{"formula": "monoclinic Ca7Ge6La4", "sg": "C2/m, #12", "xc": "r2SCAN meta-GGA", "ΔE_hull [meV atom⁻¹]": 71, "atomisation energy per atom [eV per atom]": 3.86, "D(E_F) [per eV per atom]": 0.21, "bare electronic specific heat coefficient γ [mJ/(mol K²)]": 8.3, "crystal density [g/cm³]": 4.22}
{"formula": "perovskite NdNiO3", "sg": "Pnma, #62", "xc": "r2SCAN+U", "ΔE_hull [meV atom⁻¹]": 0.0, "D(E_F) [per eV per atom]": 0.12, "bare electronic specific heat coefficient γ [mJ/(mol K²)]": 1.40, "crystal density [g/cm³]": 7.48, "total mag. moment w/o 4f contribution [μB per formula unit]": 1}
{"formula": "monoclinic AsPd8Te2", "sg": "C2/m, #12", "xc": "r2SCAN meta-GGA", "ΔE_hull [meV atom⁻¹]": 36, "atomisation energy per atom [eV per atom]": 3.95, "D(E_F) [per eV per atom]": 0.37, "bare electronic specific heat coefficient γ [mJ/(mol K²)]": 9.7, "crystal density [g/cm³]": 10.59, "energy of formation including the spin-orbit interaction [eV per atom]": -0.284}
{"formula": "tetragonal GaMg2SiSr", "sg": "I4mm, #107", "xc": "r2SCAN meta-GGA", "ΔE_hull [meV atom⁻¹]": 0.0, "atomisation energy per atom [eV per atom]": 2.95, "D(E_F) [per eV per atom]": 0.25, "bare electronic specific heat coefficient γ [mJ/(mol K²)]": 3.00, "crystal density [g/cm³]": 3.35}
{"formula": "cubic Ta3W", "sg": "Pm-3n, #223", "xc": "r2SCAN meta-GGA", "ΔE_hull [meV atom⁻¹]": 82, "atomisation energy per atom [eV per atom]": 7.94, "D(E_F) [per eV per atom]": 1.22, "bare electronic specific heat coefficient γ [mJ/(mol K²)]": 11.56, "crystal density [g/cm³]": 16.97, "energy of formation including the spin-orbit interaction [eV per atom]": 0.017}
{"formula": "LaCo3", "sg": "Pmmn", "xc": "r2SCAN meta-GGA", "ΔE_hull [meV atom⁻¹]": 11, "atomisation energy per atom [eV per atom]": 4.55, "D(E_F) [per eV per atom]": 0.57, "bare electronic specific heat coefficient γ [mJ/(mol K²)]": 5.40, "crystal density [g/cm³]": 7.27}
{"formula": "monoclinic Ag3CaMg9", "sg": "C2/m, #12", "xc": "r2SCAN meta-GGA", "ΔE_hull [meV atom⁻¹]": 16, "atomisation energy per atom [eV per atom]": 2.14, "D(E_F) [per eV per atom]": 0.45, "bare electronic specific heat coefficient γ [mJ/(mol K²)]": 13.9, "crystal density [g/cm³]": 3.43}
{"formula": "monoclinic Ag4Ca3Mg7", "sg": "C2/m, #12", "xc": "r2SCAN meta-GGA", "ΔE_hull [meV atom⁻¹]": 18, "atomisation energy per atom [eV per atom]": 2.32, "D(E_F) [per eV per atom]": 0.47, "bare electronic specific heat coefficient γ [mJ/(mol K²)]": 15.7, "crystal density [g/cm³]": 3.60}
{"formula": "orthorhombic Ba2NaO", "sg": "Cmme, #67", "xc": "r2SCAN+rVV10", "ΔE_hull [meV atom⁻¹]": 0.0, "atomisation energy per atom [eV per atom]": 3.54, "D(E_F) [per eV per atom]": 0.49, "bare electronic specific heat coefficient γ [mJ/(mol K²)]": 4.64, "crystal density [g/cm³]": 2.93}
{"formula": "Ba5Sr2Au2", "sg": "P-3m1", "xc": "r2SCAN meta-GGA", "ΔE_hull [meV atom⁻¹]": 49, "atomisation energy per atom [eV per atom]": 2.64, "D(E_F) [per eV per atom]": 0.97, "bare electronic specific heat coefficient γ [mJ/(mol K²)]": 20.61, "crystal density [g/cm³]": 4.35, "energy of formation including the spin-orbit interaction [eV per atom]": -0.340}
{"formula": "orthorhombic AgLaZn2", "sg": "Pnma, #62", "xc": "r2SCAN meta-GGA", "ΔE_hull [meV atom⁻¹]": 10, "atomisation energy per atom [eV per atom]": 2.77, "D(E_F) [per eV per atom]": 0.71, "bare electronic specific heat coefficient γ [mJ/(mol K²)]": 6.68, "crystal density [g/cm³]": 7.52}
{"formula": "A-site-ordered perovskite BaLaCo2O6", "sg": "P4/mmm", "xc": "r2SCAN+U", "ΔE_hull [meV atom⁻¹]": 69, "D(E_F) [per eV per atom]": 0.16, "bare electronic specific heat coefficient γ [mJ/(mol K²)]": 3.7, "crystal density [g/cm³]": 6.80}
{"formula": "CaLaCo2", "sg": "Amm2", "xc": "r2SCAN meta-GGA", "ΔE_hull [meV atom⁻¹]": 154, "atomisation energy per atom [eV per atom]": 3.75, "D(E_F) [per eV per atom]": 0.47, "bare electronic specific heat coefficient γ [mJ/(mol K²)]": 4.44, "crystal density [g/cm³]": 5.25}
{"formula": "monoclinic Cu5MnNi6", "sg": "P2/m, #10", "xc": "r2SCAN meta-GGA", "ΔE_hull [meV atom⁻¹]": 84, "atomisation energy per atom [eV per atom]": 4.20, "D(E_F) [per eV per atom]": 0.77, "bare electronic specific heat coefficient γ [mJ/(mol K²)]": 21.8, "crystal density [g/cm³]": 9.05}
{"formula": "trigonal COZr6", "sg": "P-31c, #163", "xc": "r2SCAN meta-GGA", "ΔE_hull [meV atom⁻¹]": 40, "atomisation energy per atom [eV per atom]": 6.57, "D(E_F) [per eV per atom]": 0.51, "bare electronic specific heat coefficient γ [mJ/(mol K²)]": 9.68, "crystal density [g/cm³]": 6.42}
{"formula": "Eu2Ge", "sg": "Pnma", "xc": "r2SCAN meta-GGA", "ΔE_hull [meV atom⁻¹]": 0.0, "atomisation energy per atom [eV per atom]": 3.44, "D(E_F) [per eV per atom]": 0.22, "bare electronic specific heat coefficient γ [mJ/(mol K²)]": 1.53, "crystal density [g/cm³]": 6.99}
{"formula": "monoclinic Ag4Ba3Cu2", "sg": "C2/m, #12", "xc": "r2SCAN meta-GGA", "ΔE_hull [meV atom⁻¹]": 36, "atomisation energy per atom [eV per atom]": 3.00, "D(E_F) [per eV per atom]": 0.37, "bare electronic specific heat coefficient γ [mJ/(mol K²)]": 7.83, "crystal density [g/cm³]": 6.37}
{"formula": "tetragonal BIr2PdY", "sg": "P4/mmm, #123", "xc": "r2SCAN meta-GGA", "ΔE_hull [meV atom⁻¹]": 53, "atomisation energy per atom [eV per atom]": 6.47, "D(E_F) [per eV per atom]": 0.15, "bare electronic specific heat coefficient γ [mJ/(mol K²)]": 1.80, "crystal density [g/cm³]": 13.02, "energy of formation including the spin-orbit interaction [eV per atom]": -0.711}
{"formula": "monoclinic Au4BaGe2", "sg": "C2/m, #12", "xc": "r2SCAN meta-GGA", "ΔE_hull [meV atom⁻¹]": 63, "atomisation energy per atom [eV per atom]": 3.72, "D(E_F) [per eV per atom]": 0.22, "bare electronic specific heat coefficient γ [mJ/(mol K²)]": 3.64, "crystal density [g/cm³]": 11.22, "energy of formation including the spin-orbit interaction [eV per atom]": -0.355}
{"formula": "tetragonal AgF3Rb", "sg": "I4/mcm, #140", "xc": "r2SCAN meta-GGA", "ΔE_hull [meV atom⁻¹]": 0.0, "atomisation energy per atom [eV per atom]": 3.32, "D(E_F) [per eV per atom]": 0.22, "bare electronic specific heat coefficient γ [mJ/(mol K²)]": 2.65, "crystal density [g/cm³]": 5.03}
{"formula": "Rb3Ag2CaBr9", "sg": "P-3m1", "xc": "r2SCAN+rVV10", "ΔE_hull [meV atom⁻¹]": 55, "atomisation energy per atom [eV per atom]": 3.01, "D(E_F) [per eV per atom]": 0.26, "bare electronic specific heat coefficient γ [mJ/(mol K²)]": 9.3, "crystal density [g/cm³]": 4.25}
{"formula": "W3Fe3C", "sg": "Fd-3m", "xc": "r2SCAN meta-GGA", "ΔE_hull [meV atom⁻¹]": 91, "atomisation energy per atom [eV per atom]": 6.46, "D(E_F) [per eV per atom]": 0.70, "bare electronic specific heat coefficient γ [mJ/(mol K²)]": 11.55, "crystal density [g/cm³]": 13.92, "energy of formation including the spin-orbit interaction [eV per atom]": 0.049}
{"formula": "orthorhombic Mg2Ni2Y3", "sg": "Cmmm, #65", "xc": "r2SCAN meta-GGA", "ΔE_hull [meV atom⁻¹]": 1, "atomisation energy per atom [eV per atom]": 3.85, "D(E_F) [per eV per atom]": 0.61, "bare electronic specific heat coefficient γ [mJ/(mol K²)]": 10.01, "crystal density [g/cm³]": 4.49}
{"formula": "orthorhombic B4PtSc", "sg": "Pbam, #55", "xc": "r2SCAN meta-GGA", "ΔE_hull [meV atom⁻¹]": 95, "atomisation energy per atom [eV per atom]": 6.22, "D(E_F) [per eV per atom]": 0.28, "bare electronic specific heat coefficient γ [mJ/(mol K²)]": 3.96, "crystal density [g/cm³]": 7.93, "energy of formation including the spin-orbit interaction [eV per atom]": -0.477}